DFT results

[DFT-HSE06] lithium yttrium double tungstate (space group P2/c): κ_lat (a axis, 300 K, HSE06 BTE) = 2.94 W m-1 K-1, lattice thermal conductivity along the b axis at room temperature from the Boltzmann transport equation with HSE06 = 1.46 W m-1 K-1, lattice thermal conductivity along the c axis at room temperature (BTE, HSE06) = 2.24 W m-1 K-1, phonon mean-free-path at a normalised accumulated thermal conductivity of 0.5 at room temperature (Peierls–Boltzmann equation, HSE06) = 8.4 nm, average lattice thermal conductivity without isotope scattering at room temperature from the Boltzmann transport equation using HSE06 = 2.19 W m-1 K-1, four-phonon scattering rate normalized to the total rate for heat-carrying phonons at room temperature (BTE at the HSE06 level) = 6.9 %